Calculated properties

Calculations on ordered MgSn₀.₅Si₀.₅N₂ (I4̄2m, No. 121) (-4.5% uniaxial deformation along [100], cell otherwise fixed) with HSE06+BSE yield a refractive index n at 589 nm with electron-hole interaction of 2.279.
Calculations on Zn₅Ga₆ (C2/m, No. 12) with r²SCAN yield a hyperbolic spectral bandwidth Δ(ħω) of 0.00 eV and a mean ε2 over 800–2500 nm (interband only, no Drude term) of 72.
Calculations on ZrV₂S₄Se₂ (P3̄m1, No. 164) ((0001)-plane biaxial strain: -2.25%) with rVV10 yield a net magnetization of 0.2 μB per atom.
Calculations on SnPbTe₂ (R3̄m, No. 166) with r²SCAN yield a calculated minimum direct energy gap of 0.604 eV.